* tetragonal Sr3V4In (I4/mcm, No. 140): GGA-PBE net magnetic moment 0.00 μB per formula unit
* tetragonal VBO4 (I-4, No. 82): HSE total spin moment per formula unit 0.00 μB